{"compound": "monoclinic HfO2", "system": "substitutional Sn on the Hf site next to substitutional Ca on the Hf site", "method": "HSE", "remark": "some electrons of Ca_Hf–Sn_Hf(-4) may be the host's own", "pairing energy ((Ca(Hf)–Sn(Hf))′′′′ from Ca(Hf)′′ + Sn(Hf)′′, energy cost of separating the pair) [eV]": -0.65}
{"compound": "rutile GeO2", "space_group": "P42/mnm", "system": "F on O's site next to Si on Ge's site", "method": "r²SCAN", "pairing energy ((F(O)–Si(Ge))• from F(O)• + Si(Ge)×, energy cost of separating the pair) [eV]": 0.11}
{"compound": "wurtzite ZnO", "space_group": "#186", "system": "Zn vacancy next to substitutional N on the O site", "method": "r²SCAN", "remark": "N_O–v_Zn can rearrange into a lower defect", "pairing energy ((N(O)–V(Zn))• from N(O)• + V(Zn)×, energy cost of separating the pair) [eV]": 2.24, "pairing energy ((N(O)–V(Zn))′′ from N(O)× + V(Zn)′′, energy cost of separating the pair) [eV]": 0.52}
{"compound": "c-Si", "system": "interstitial Cu next to a substitutional Sn dopant", "method": "HSE", "pairing energy ((Sn(Si)–Cu(i))• from Sn(Si)× + Cu(i)•, energy cost of separating the pair) [eV]": 0.06, "pairing energy ((Sn(Si)–Cu(i))× from Sn(Si)× + Cu(i)×, energy cost of separating the pair) [eV]": 0.03}
{"compound": "β-Si3N4", "space_group": "#176", "system": "interstitial H next to substitutional O on the N site", "method": "HSE", "remark": "the host may rearrange around O_N–H_i(0)", "pairing energy ((O(N)–H(i))× from O(N)• + H(i)′, energy cost of separating the pair) [eV]": 2.62}
{"compound": "alpha-quartz SiO2", "system": "interstitial Na next to substitutional Mg on the Si site", "method": "HSE", "pairing energy (EF = Ev + Eg/2, energy cost of separating the pair) [eV]": 2.41}
{"compound": "wurtzite GaN", "system": "substitutional Fe on the Ga site next to substitutional C on the N site", "method": "r²SCAN", "pairing energy ((C(N)–Fe(Ga))× from C(N)× + Fe(Ga)×, energy cost of separating the pair) [eV]": 1.01}
{"compound": "cubic Y2O3", "space_group": "#206", "system": "substitutional Zr on the Y site next to substitutional Si on the Y site", "method": "HSE", "remark": "some electrons of Si_Y(-2) may be the host's own", "pairing energy (n-type limit, EF = Ec, energy cost of separating the pair) [eV]": 0.28}
{"compound": "cubic Sc2O3", "space_group": "#206", "system": "Sc vacancy next to the O vacancy", "method": "HSE", "remark": "the host may rearrange around v_O–v_Sc(+2)", "pairing energy ((V(O)–V(Sc))•• from V(O)•• + V(Sc)×, energy cost of separating the pair) [eV]": 1.41}
{"compound": "sinoite (Si2N2O)", "system": "N vacancy next to substitutional Al on the Si site", "method": "HSE", "remark": "Al_Si–v_N(+2) can rearrange into a lower defect; Al_Si–v_N can rearrange into a lower defect; v_N(+3) can rearrange into a lower defect; v_N can rearrange into a lower defect", "pairing energy (p-type limit, EF = Ev, energy cost of separating the pair) [eV]": 1.99}
{"compound": "rutile SnO2", "space_group": "#136", "system": "substitutional N on the O site next to substitutional In on the Sn site", "method": "r²SCAN", "pairing energy ((In(Sn)–N(O))′ from In(Sn)′ + N(O)×, energy cost of separating the pair) [eV]": -0.10}
{"compound": "CuAu-I ordered In0.5Ga0.5As", "space_group": "#115", "system": "substitutional Zn on the Ga site next to substitutional Si on the In site, atomically ordered alloy", "method": "HSE", "pairing energy ((Si(In)–Zn(Ga))× from Si(In)• + Zn(Ga)′, energy cost of separating the pair) [eV]": 0.29}
{"compound": "β-Ga2O3", "system": "O vacancy next to substitutional N on the O site", "method": "HSE", "pairing energy ((N(O)–V(O))••• from N(O)• + V(O)••, energy cost of separating the pair) [eV]": -0.47, "pairing energy ((N(O)–V(O))•• from N(O)× + V(O)••, energy cost of separating the pair) [eV]": 0.11, "pairing energy ((N(O)–V(O))• from N(O)′ + V(O)••, energy cost of separating the pair) [eV]": 1.17, "pairing energy ((N(O)–V(O))′ from N(O)′ + V(O)×, energy cost of separating the pair) [eV]": 0.28}
{"compound": "A-type La2O3", "system": "substitutional Si on the La site next to substitutional Hf on the La site", "method": "HSE", "remark": "the host may rearrange around Hf_La–Si_La(+4)", "pairing energy ((Hf(La)–Si(La))•••• from Hf(La)• + Si(La)• + 2 h⁺, energy cost of separating the pair) [eV]": 0.68}
{"compound": "h-BN", "system": "N-on-B antisite next to a B-on-N antisite", "method": "PBE0", "pairing energy ((B(N)–N(B))• from B(N)× + N(B)•, energy cost of separating the pair) [eV]": 5.33, "pairing energy ((B(N)–N(B))× from B(N)× + N(B)×, energy cost of separating the pair) [eV]": 6.87, "pairing energy ((B(N)–N(B))′′ from B(N)′′ + N(B)×, energy cost of separating the pair) [eV]": 8.73}
{"compound": "ZB InP", "system": "interstitial H next to substitutional Sn on the In site", "method": "r²SCAN", "pairing energy ((Sn(In)–H(i))•• from Sn(In)• + H(i)•, energy cost of separating the pair) [eV]": -0.29, "pairing energy ((Sn(In)–H(i))× from Sn(In)• + H(i)′, energy cost of separating the pair) [eV]": 0.80}
{"compound": "indium gallium zinc oxide (InGaZnO4)", "space_group": "#10", "system": "substitutional Sn on the In site next to substitutional Hf on the In site, atomically ordered alloy", "method": "PBE0", "pairing energy ((Hf(In)–Sn(In))•• from Hf(In)• + Sn(In)•, energy cost of separating the pair) [eV]": -0.27}
{"compound": "sapphire (Al2O3)", "system": "substitutional Hf on the Al site next to substitutional F on the O site", "method": "HSE", "pairing energy ((F(O)–Hf(Al))•• from F(O)• + Hf(Al)•, energy cost of separating the pair) [eV]": -0.57, "pairing energy ((F(O)–Hf(Al))• from F(O)• + Hf(Al)×, energy cost of separating the pair) [eV]": 0.22, "pairing energy ((F(O)–Hf(Al))× from F(O)• + Hf(Al)′, energy cost of separating the pair) [eV]": 1.32, "pairing energy ((F(O)–Hf(Al))′ from F(O)′ + Hf(Al)×, energy cost of separating the pair) [eV]": 2.29, "pairing energy ((F(O)–Hf(Al))′′ from F(O)′ + Hf(Al)′, energy cost of separating the pair) [eV]": 2.51}
{"compound": "2H-AlN", "system": "substitutional Zn on the Al site next to substitutional Mg on the Al site", "method": "r²SCAN", "pairing energy ((Mg(Al)–Zn(Al))• from Mg(Al)× + Zn(Al)•, energy cost of separating the pair) [eV]": 0.18, "pairing energy ((Mg(Al)–Zn(Al))× from Mg(Al)× + Zn(Al)×, energy cost of separating the pair) [eV]": 0.21, "pairing energy ((Mg(Al)–Zn(Al))′ from Mg(Al)′ + Zn(Al)×, energy cost of separating the pair) [eV]": 0.17, "pairing energy ((Mg(Al)–Zn(Al))′′ from Mg(Al)′ + Zn(Al)′, energy cost of separating the pair) [eV]": -0.62}
{"compound": "bixbyite In2O3", "space_group": "#206", "system": "substitutional Zn on the In site next to substitutional Ge on the In site", "method": "PBE0", "pairing energy ((Ge(In)–Zn(In))• from Ge(In)• + Zn(In)×, energy cost of separating the pair) [eV]": 0.21, "pairing energy ((Ge(In)–Zn(In))× from Ge(In)• + Zn(In)′, energy cost of separating the pair) [eV]": 0.49}
{"compound": "GaSb-I", "system": "interstitial H next to the Ga vacancy", "method": "HSE", "remark": "the host may rearrange around H_i(-1)", "pairing energy (n-type limit, EF = Ec, energy cost of separating the pair) [eV]": 1.03}
{"compound": "zinc-blende GaAs", "space_group": "#216", "system": "As vacancy next to substitutional Si on the As site", "method": "HSE", "remark": "v_As can rearrange into a lower defect", "pairing energy (p-type limit, EF = Ev, energy cost of separating the pair) [eV]": 0.85, "pairing energy (EF = Ev + Eg/2, energy cost of separating the pair) [eV]": 0.41, "pairing energy (n-type limit, EF = Ec, energy cost of separating the pair) [eV]": -0.12, "pairing energy (neutral pair from neutral constituents, energy cost of separating the pair) [eV]": 1.36}
{"compound": "2H-WSe2", "space_group": "P63/mmc", "system": "O on Se's site next to Ta on W's site", "method": "HSE", "pairing energy (p-type limit, EF = Ev, energy cost of separating the pair) [eV]": 0.40, "pairing energy (EF = Ev + Eg/2, energy cost of separating the pair) [eV]": 0.25, "pairing energy (n-type limit, EF = Ec, energy cost of separating the pair) [eV]": 0.25, "pairing energy (neutral pair from neutral constituents, energy cost of separating the pair) [eV]": 0.40}
{"compound": "monoclinic ZrO2", "space_group": "P21/c", "system": "Cl on O's site next to Hf on Zr's site", "method": "r²SCAN", "remark": "Cl_O–Hf_Zr(+3) has rearranged away from the named sites; the host may rearrange around Cl_O–Hf_Zr(+3); the host may rearrange around Cl_O(+3)", "pairing energy ((Cl(O)–Hf(Zr))••• from Cl(O)••• + Hf(Zr)×, energy cost of separating the pair) [eV]": 0.01}